Calculated properties

| formula | space group | method | remark | result |
|---|---|---|---|---|
| As5FLa6 | C2/m, #12 | r2SCAN+rVV10 | - | cell volume 668.9 Å³; number of formula units Z 2 |
| AgGaS2 | R3m, #160 | WC | - | cell volume (hexagonal axes, Z = 3) 224.9 Å³ |
| AgBiV4O12 | P-1 | SevenNet-0 (machine-learned potential) | - | cell volume 279.2 Å³; number of formula units Z 1 |
| SiGe | Imm2 | GFN1-xTB (tight binding) | - | cell volume 277.8 Å³; number of atoms in the cell 12 |
| In2TeMoO8 | Cmmm | DFT (PBEsol) | - | cell volume (24 atoms) 301.0 Å³ |
| GeLiPtSc | F-43m, #216 | r2SCAN meta-GGA | - | cell volume (Z = 4) 245.0 Å³; volume per atom 15.31 Å³ |
| MgS3Zn2 | I-4m2, #119 | WC | - | cell volume 248.9 Å³; number of atoms in the cell 12 |
| LaMn2P2 | I4/mmm | r2SCAN meta-GGA | - | cell volume (Z = 2) 185.4 Å³ |
| CuMgZn2 | I-4m2, #119 | SOGGA11 | - | cell volume 127.6 Å³; number of atoms in the cell 8 |
| MnFeAu8Zn6 | I4/mmm | DFT (PBEsol) | - | cell volume (Z = 2) 487.7 Å³ |
| CGe3Si | Imm2, #44 | DFT (PBEsol) | - | cell volume 345.7 Å³; number of atoms in the cell 20; volume per atom 17.28 Å³ |
| NOs2Zr4 | Fd-3m, #227 | r2SCAN meta-GGA | - | cell volume 1902 Å³; number of atoms in the cell 112 |
| Sc3Ir2Ag3 | P-62m | MS-B86bl | - | cell volume 148.2 Å³; number of formula units Z 1; volume per atom 18.52 Å³ |
| CsGdO8Se2 | P-3, #147 | r2SCAN meta-GGA | - | cell volume (Z = 1) 234.4 Å³ |
| ClMoNa3O4 | P4/nmm, #129 | AM05 | - | cell volume (Z = 2) 308.0 Å³ |
| Ac2CdO4 | I4/mmm, #139 | HSE06 hybrid DFT | - | cell volume (14 atoms) 233.4 Å³; volume per atom 16.67 Å³ |
| CoCu3Al | I4mm | SevenNet-0 (machine-learned potential) | doubtful: it relaxed to a cell whose proportions differ from the given one's by over 8% | cell volume 121.0 Å³; number of formula units Z 2 |
| LiCu2TaSeS3 | Imm2 | MACE-MPA-0 (machine-learned potential) | - | cell volume 778.8 Å³; number of atoms in the cell 32; volume per atom 24.34 Å³ |
| ordered Mg0.2Zn0.8O | R3m, #160 | MACE-MPA-0 (machine-learned potential) | - | cell volume (hexagonal axes, 30 atoms) 371.5 Å³ |
| Zn2As2O7 | C2/m | PET-MAD-S 1.6 (machine-learned potential) | - | cell volume (22 atoms) 260.6 Å³ |
| Na2RbS3SbSe | Cm, #8 | r2SCAN meta-GGA | - | cell volume (Z = 2) 464.7 Å³ |
| Rb2AuBi | Cmcm | DFT (PBEsol) | - | cell volume 611.4 Å³; number of formula units Z 4 |
| CrIr2Zn2 | I4/mmm, #139 | r2SCAN meta-GGA | - | cell volume (Z = 2) 135.5 Å³ |
| rock-salt ScSe | Fm-3m | r2SCAN+SOC | - | cell volume (8 atoms) 162.9 Å³; volume per atom 20.36 Å³ |
| GaHfN4Ta | P4_1, #76 | r2SCAN meta-GGA | - | cell volume (28 atoms) 338.2 Å³ |
| Cl12MnRb4Sb | P4/mmm, #123 | r2SCAN+U+rVV10 | - | cell volume 492.7 Å³; number of atoms in the cell 18; volume per atom 27.37 Å³ |
| Ag5CuLa2Sr | Amm2, #38 | r2SCAN meta-GGA | - | cell volume (Z = 2) 444.8 Å³ |
| C7H12AgBrN2O7S | P-1, #2 | r2SCAN+rVV10 | - | cell volume (Z = 2) 645.4 Å³; volume per atom 10.41 Å³ |
| Cr3Hg2O8 | P4bm, #100 | PBE+U | - | cell volume 596.2 Å³; number of formula units Z 2 |
| (SF3)(BF4) | P23 | r2SCAN+rVV10 | - | cell volume 525.2 Å³; number of formula units Z 4 |
| HfTaSeS3 | Pm | rVV10 | - | cell volume 131.7 Å³; number of atoms in the cell 6; volume per atom 21.95 Å³ |
| cubic MoC | Fm-3m | DFT (PBEsol) | - | cell volume (Z = 4) 81.10 Å³ |